| Crystal | Symmetry | System | Method | Result |
|---|---|---|---|---|
| Ca4Bi0.467As1.533O | I4/mmm, #139 | configurationally random alloy | HSE06 | gaps to the conduction edge at other points (near k = (0, 0, 0.48)) 1.93 eV |
| LaYxIn1−xO3 (x = 0.875) | Pnma, #62 | configurationally random alloy | HSE06 | gaps to the conduction edge at other points (zone-boundary point k = (0, 0.5, 0.5)) 6.48 eV; gaps to the conduction edge at other points (zone-boundary point k = (0.5, 0, 0.5)) 6.56 eV; gaps to the conduction edge at other points (near k = (0.4, 0.22, 0)) 6.62 eV |
| Cu2Zn0.375Mg0.625SiS4 | Pmn21 | random alloy | HSE06 | gaps to the conduction edge at other points (near k = (0, 0, 0.4)) 3.12 eV; gaps to the conduction edge at other points (near k = (0, 0, 0.22)) 3.30 eV |
| GaSe1−xSx (x = 0.25) | P6_3/mmc, #194 | configurationally random alloy | HSE06 | gaps to the conduction edge at other points (K) 2.25 eV |